Simulation summary

Crystal & Symmetry & Functional & a-axis lattice constant [angstrom] & Unit-cell parameter b [angstrom] & c [angstrom] \\
\hline
V4SiSb2 & C2/c, #15 & r²SCAN & 10.90 & 9.856 & 4.648 \\